[PBEsol+DMFT] VW8 (I4/mmm): electronic heat capacity coefficient γ = 9.045 mJ/(mol K²)
[r2SCAN, harmonic] rhombohedral Hf₄ZrN₅ (R3m): ratio of the lowest phonon gap's upper edge to its lower (1 if there is no gap) by r2SCAN = 1.62, zero-point energy by r2SCAN = 61.5 meV per atom, vibrational entropy at 298 K by r2SCAN = 213 J/(mol K)
[r²SCAN] Ba2Ag5Ga5 (Amm2): energy above hull = 31 meV/atom, cohesive energy = 3.02 eV/atom, states at Fermi level = 0.33 per eV per atom, unenhanced Sommerfeld coefficient = 9.4 mJ/(mol K²), density = 7.30 g/cm³
[PBEsol+DMFT] cubic TiNi₂ (Fd-3m), -0.8% strain applied along the [001] axis: electronic heat capacity coefficient γ = 11.130 mJ/(mol K²)
[r²SCAN] ScTi3 (Pmmn): energy above hull = 72 meV/atom, cohesive energy = 4.45 eV/atom, states at Fermi level = 0.90 per eV per atom, unenhanced Sommerfeld coefficient = 8.48 mJ/(mol K²), density = 4.13 g/cm³
[r²SCAN] orthorhombic Zr₅In₂Ge₂ (Cmce): energy above hull = 86 meV/atom, cohesive energy = 5.16 eV/atom, states at Fermi level = 0.54 per eV per atom, unenhanced Sommerfeld coefficient = 11.52 mJ/(mol K²), density = 7.15 g/cm³
[first-order quasi-harmonic phonons in HSE06 (with r2SCAN's k-mesh correction)] NaCl-type HfC: mean linear thermal expansion at 300 K by HSE06 = 5.5 10⁻⁶/K, mean linear thermal expansion from 300 to 1000 K by HSE06 = 6.5 10⁻⁶/K, mean Grüneisen parameter at 300 K by HSE06 = 1.61, thermal pressure coefficient at 300 K by HSE06 = 4.02 MPa/K, Reuss bulk modulus at 300 K by HSE06 = 240.4 GPa, heat capacity at constant pressure at 300 K by HSE06 = 38.0 J/(mol K) [measured: linear thermal expansion coefficient 6.6 10⁻⁶/K (B1 (NaCl), MC_x), bulk modulus 241 GPa (298 K), heat capacity 34.43 J/(mol K) (298 K)]
[r²SCAN] tetragonal Ni₈Ga (I4/mmm): energy above hull = 25 meV/atom, cohesive energy = 4.55 eV/atom, states at Fermi level = 0.91 per eV per atom, unenhanced Sommerfeld coefficient = 19.26 mJ/(mol K²), density = 9.26 g/cm³
[r²SCAN] cubic Ti₄Pt₄SiGe₃ (P-43m): mean linear thermal expansion coefficient at 300 K = 6.736 10⁻⁶/K, mean Grüneisen parameter at 300 K = 1.583, heat capacity at constant pressure at 300 K = 276.8 J/(mol K), entropy at 298.15 K = 349.6 J/(mol K)
[PET-OMAD-S (machine-learned potential)] cubic LaCuSn (F-43m): lowest optical phonon at the zone centre (negative if imaginary) = 131.7 cm⁻¹, mean linear thermal expansion coefficient at 300 K = 14.31 10⁻⁶/K, mean Grüneisen parameter at 300 K = 1.861, heat capacity at constant pressure at 300 K = 74.70 J/(mol K), entropy at 298.15 K = 129.21 J/(mol K)
[r²SCAN] hexagonal Cs₃Rh₂F₉ (P6₃/mmc): vibrational entropy (50 K) = 84 J/(mol K), vibrational entropy (100 K) = 185 J/(mol K), vibrational entropy (200 K) = 343 J/(mol K), vibrational entropy (298 K) = 456 J/(mol K), vibrational entropy (600 K) = 682 J/(mol K), vibrational entropy (1000 K) = 855 J/(mol K)
[r²SCAN] orthorhombic YHfGa₃ (Cmcm): energy above hull = 47 meV/atom, cohesive energy = 4.46 eV/atom, states at Fermi level = 0.37 per eV per atom, unenhanced Sommerfeld coefficient = 4.35 mJ/(mol K²), density = 8.01 g/cm³, formation energy with spin-orbit coupling = -0.659 eV/atom
[r2SCAN+rVV10] amorphous Sb₃₁Se₆₉: vibrational entropy at 300 K = 5.41 k_B per atom, zero-point energy = 22.0 meV/atom
[r2SCAN+rVV10] cubic AgMn₂Te₄ (Fd-3m): energy above hull = 15 meV/atom, cohesive energy = 3.22 eV/atom, states at Fermi level = 0.43 per eV per atom, unenhanced Sommerfeld coefficient = 7.00 mJ/(mol K²), density = 6.33 g/cm³, formation energy with spin-orbit coupling = -0.346 eV/atom
[r²SCAN] Sc3RuB7 (Cmcm): energy above hull = 23 meV/atom, cohesive energy = 6.44 eV/atom, states at Fermi level = 0.28 per eV per atom, unenhanced Sommerfeld coefficient = 7.3 mJ/(mol K²), density = 4.63 g/cm³
[r²SCAN] CoRuGa2 (P4/mmm): energy above hull = 74 meV/atom, cohesive energy = 4.43 eV/atom, states at Fermi level = 0.43 per eV per atom, unenhanced Sommerfeld coefficient = 4.08 mJ/(mol K²), density = 9.81 g/cm³
[r2SCAN+rVV10] orthorhombic Rb₂Te₂ (Pbam): vibrational entropy (50 K) = 50.4 J/(mol K), vibrational entropy (100 K) = 106.0 J/(mol K), vibrational entropy (200 K) = 171.2 J/(mol K), vibrational entropy (298 K) = 210.4 J/(mol K), vibrational entropy (600 K) = 279.6 J/(mol K), vibrational entropy (1000 K) = 330.4 J/(mol K)
[PBEsol+DMFT] LiNi2P2 (I4/mmm): electronic heat capacity coefficient γ = 6.835 mJ/(mol K²)
[r²SCAN] Chevrel-phase NdMo₆Se₈: energy above hull = 0.0 meV/atom, states at Fermi level = 0.55 per eV per atom, unenhanced Sommerfeld coefficient = 19.4 mJ/(mol K²), density = 7.12 g/cm³
[r2SCAN+U] orthorhombic Co₂FeO₄ (Imma): vibrational entropy (50 K) = 3.5 J/(mol K), vibrational entropy (100 K) = 20.3 J/(mol K), vibrational entropy (200 K) = 67.2 J/(mol K), vibrational entropy (298 K) = 112.7 J/(mol K), vibrational entropy (600 K) = 216.3 J/(mol K), vibrational entropy (1000 K) = 301.0 J/(mol K) [measured: Co2FeO4 (Fd-3m): standard entropy 30 cal/(mol K) (298 K)]
[r²SCAN] orthorhombic Ce₅Rh₄ (Pnma): energy above hull = 11 meV/atom, cohesive energy = 5.33 eV/atom, states at Fermi level = 1.56 per eV per atom, unenhanced Sommerfeld coefficient = 33.21 mJ/(mol K²), density = 8.89 g/cm³ [measured: Sommerfeld coefficient 450 mJ/(mol K²) (from above the ordering temperature)]
[r2SCAN+rVV10] amorphous Al68Si32 oxynitride with 31% N (remark: a learned potential made the glass): vibrational entropy at 300 K = 1.48 k_B per atom, zero-point energy = 97.7 meV/atom
[r²SCAN] tetragonal MnPd₂Cu (I4/mmm): energy above hull = 11 meV/atom, cohesive energy = 4.18 eV/atom, states at Fermi level = 0.35 per eV per atom, unenhanced Sommerfeld coefficient = 3.28 mJ/(mol K²), density = 9.79 g/cm³
[PET-MAD, harmonic, at constant volume, on a structure that the potential relaxed and DFT didn't] Sc2SnTe5 (Cm): harmonic heat capacity at 298 K by a learned potential = 193.6 J/(mol K)